Within hybrid DFT (HSE06), Mn2CrTe4 in #74 is found to have a calculated band gap in one spin channel of 1.11 eV.